| crystal | space group | method | remark | result |
|---|---|---|---|---|
| RbK3In4Sb4H4 | R3m | DFT (PBEsol) | - | unit cell volume (hexagonal axes) 1364 Å³; number of atoms in the cell 48 |
| CuHg2AlSe3S | Cm | r2SCAN meta-GGA | - | cell volume (Z = 2) 390.7 Å³ |
| cubic perovskite BaTiO3 | - | DFT (PBE) | - | conventional cell volume 64.83 Å³; number of atoms in the cell 5; volume per atom 12.97 Å³ |
| orthorhombic Ba4Pd2Si21 | Ama2 | r2SCAN meta-GGA | - | volume of the unit cell 2247 Å³; number of atoms in the cell 108 |
| rock salt InN | - | DFT (PBE) | - | volume of the unit cell (8 atoms) 104.4 Å³ |
| orthorhombic CrW2NbC4 | Pmm2 | DFT (PBEsol) | - | volume of the unit cell 80.44 Å³; number of atoms in the cell 8; volume per atom 10.05 Å³ |
| rhombohedral CaZn2SO6 | R-3 | r2SCAN+D3(BJ) | - | cell volume V (hexagonal axes) 326.9 Å³; number of atoms in the cell 30 |
| tetragonal Na2IF | P4/mmm | PET-OMAD-S (machine-learned potential) | - | cell volume (Z = 1) 101.0 Å³ |
| hexagonal TiRuAs | P-62m | OFR2 | - | unit cell volume (9 atoms) 133.2 Å³ |
| tetragonal ScZrTe | P4/nmm | DFT (PBEsol) | - | unit cell volume 131.9 Å³; number of formula units Z 2 |
| triclinic Tl2Sb2O(PO4)2 | P-1 | r2SCAN meta-GGA | - | unit cell volume 543.3 Å³; number of formula units Z 2; volume per atom 18.11 Å³ |
| HfIn | Pnma | PET-OMAD-S (machine-learned potential) | - | cell volume V 174.9 Å³; number of atoms in the cell 8; volume per atom 21.86 Å³ |
| hexagonal GeI2 | P63mc | r2SCAN+rVV10 | - | volume of the conventional unit cell 213.3 Å³; number of atoms in the cell 6 |
| monoclinic Mg4BiPN6 | Cm | DFT (PBEsol) | - | unit-cell volume 303.6 Å³; number of atoms in the cell 24 |
| wurtzite ZnSe | P63mc | Stillinger-Weber (force field) | - | cell volume 91.09 Å³; number of formula units Z 2; volume per atom 22.77 Å³ |
| orthorhombic Nb4C3N | Fmm2 | r2SCAN meta-GGA | - | cell volume 364.4 Å³; number of formula units Z 4 |
| cubic TiNbCu4 | F-43m | DFT (PBEsol) | - | unit-cell volume 317.9 Å³; number of formula units Z 4; volume per atom 13.25 Å³ |
| tetragonal Pt8NiAu | P4/m | HISS | doubtful | unit cell volume 150.5 Å³; number of atoms in the cell 10 |
| orthorhombic Sc5Rh2In4 | Pbam | r2SCAN meta-GGA | - | volume of the conventional unit cell (Z = 2) 450.3 Å³; volume per atom 20.47 Å³ |
| monoclinic CoRu3 | C2/m | HSE12s | - | cell volume (Z = 2) 100.2 Å³ |
| In2Ga3Sc3N8 | Pm | DFT (PBEsol) | - | cell volume (16 atoms) 213.9 Å³ |
| tetragonal K2ZnCl2Br2 | I4/mmm | r2SCAN meta-GGA | - | volume of the conventional unit cell (Z = 2) 395.6 Å³ |
| tetragonal ZrCo2GaAl4 | I4/mmm | r2SCAN meta-GGA | - | volume of the conventional unit cell 229.0 Å³; number of atoms in the cell 16 |
| α-LiNbWO6 | - | DFT (PBEsol) | - | cell volume 203.4 Å³; number of atoms in the cell 18 |